{"formula": "Al₃Cu₂Ca₂", "sg": "C2/m, no. 12", "xc": "r2SCAN", "lightness in the CIE L*a*b* color space": 80, "a* (CIELAB colour)": 4, "b*": 1, "CIELAB chroma": 4}